- Sn$_2$CuO$_3$ (tin copper oxide) [Cmm2]: PBE+D3(BJ) conventional cell volume 396.8 Å³, number of formula units Z 4
- Cu3Au-type InPt$_3$: MACE-MPA-0 (machine-learned potential) unit cell volume (Z = 1) 66.74 Å³, volume per atom 16.68 Å³
- MgCd$_2$Se$_3$ (magnesium cadmium selenide) [P6$_3$mc]: SevenNet-l3i5 (machine-learned potential) cell volume (Z = 2) 347.9 Å³, volume per atom 28.99 Å³
- W$_2$IrCu intermetallic [Pmm2]: DFT-r2SCAN unit-cell volume (4 atoms) 57.44 Å³
- Li2ZrN2 [P-3m1]: DFT-r2SCAN unit-cell volume (Z = 1) 50.65 Å³
- Cd2 S2 Te1 Zn1 [Imm2]: PET-MAD-S 1.6+D3(BJ) (machine-learned potential) cell volume V 310.2 Å³, number of atoms in the cell 12
- VCoGa$_8$ intermetallic [P4/mmm]: DFT-r2SCAN volume of the conventional unit cell 173.5 Å³, number of atoms in the cell 10
- CeRuH$_4$ (cerium ruthenium hydride) [Cmcm]: DFT-r2SCAN unit-cell volume 239.8 Å³, number of formula units Z 4, volume per atom 9.990 Å³
- double perovskite Ba$_2$ZnWO$_6$: DFT-PBEsol unit cell volume (Z = 4) 529.3 Å³
- TaCo$_3$ intermetallic [P6$_3$/mmc]: PET-OMat-S (machine-learned potential) unit cell volume (8 atoms) 96.02 Å³
- IrVO$_4$ (iridium vanadium oxide) [P$\bar{4}$2$_1$m]: DFT-PBE conventional cell volume 124.9 Å³, number of atoms in the cell 12
- SrMg$_2$Ti$_2$O$_7$ (strontium magnesium titanium oxide) [Cm]: DFT-r2SCAN volume of the unit cell (Z = 2) 265.6 Å³
- PdAgZnAl [F-43m]: PET-OMat-S (machine-learned potential) conventional cell volume (16 atoms) 244.5 Å³
- B1 Bi2 Pd6 [Fm$\bar{3}$m]: DFT-r2SCAN conventional cell volume (Z = 4) 595.8 Å³
- (NH$_4$)$_4$(CO$_3$)(HCO$_3$)$_2$·H$_2$O [Fmm2]: r²SCAN+rVV10 unit cell volume (Z = 4) 1146 Å³
- Zr$_3$InC$_2$ (zirconium indium carbide) [P6$_3$/mmc]: DFT-r2SCAN conventional cell volume 199.7 Å³, number of atoms in the cell 12
- NaIBr6 [R-3]: DFT-HSE06 cell volume V (hexagonal axes) 835.1 Å³, number of formula units Z 3
- delta-CsPbI$_3$: r²SCAN+rVV10 conventional cell volume 888.0 Å³, number of formula units Z 4, volume per atom 44.40 Å³
- Rb$_2$Ba$_2$O$_3$ (rubidium barium oxide) [R$\bar{3}$m]: DFT-r2SCAN unit cell volume (hexagonal axes, 21 atoms) 514.3 Å³
- LiTlZrSe$_3$ (lithium thallium zirconium selenide) [P2$_1$/m]: r²SCAN+rVV10 cell volume V (12 atoms) 303.2 Å³
- Ge4 S2 Se1 Te1 [Pm]: r²SCAN+rVV10 cell volume 188.9 Å³, number of formula units Z 1
- ordered Hf$_{0.75}$Zr$_{0.25}$N [Imm2]: DFT-PBE cell volume 189.9 Å³, number of atoms in the cell 16
- In$_4$AlN$_5$ (indium aluminum nitride) [Cm]: DFT-r2SCAN unit cell volume 288.7 Å³, number of formula units Z 2, volume per atom 14.44 Å³
- Cs2 P2 Si1 [Ibam]: MACE-MPA-0 (machine-learned potential) unit-cell volume (20 atoms) 658.0 Å³
- S4 Sc5 Si1 [I4/m]: DFT-r2SCAN unit cell volume (Z = 2) 365.9 Å³
- Pb$_2$IrO$_6$ (lead iridium oxide) [P4$_2$/mnm]: DFT-r2SCAN unit cell volume 236.3 Å³, number of formula units Z 2
- O4 Si1 Sr2 [I4/mmm]: DFT-HSE06 unit-cell volume (14 atoms) 167.2 Å³, volume per atom 11.94 Å³
- GaP (gallium phosphide) [P4/mmm]: DFT-PBE conventional cell volume (Z = 1) 33.26 Å³, volume per atom 16.63 Å³
- ordered AuIn$_{0.5}$Ga$_{0.5}$Te$_2$ [I$\bar{4}$]: r²SCAN+rVV10 cell volume V (16 atoms) 498.4 Å³
- BaAu$_2$ intermetallic [P6/mmm]: HSEsol cell volume V (3 atoms) 82.35 Å³
- Ge4 S3 Se1 [R3m]: DFT-PBE unit cell volume (hexagonal axes) 520.9 Å³, number of formula units Z 3, volume per atom 21.70 Å³
- B1 Ni4 Si1 [P4/mmm]: PET-OMat-S (machine-learned potential) cell volume 65.58 Å³, number of atoms in the cell 6, volume per atom 10.93 Å³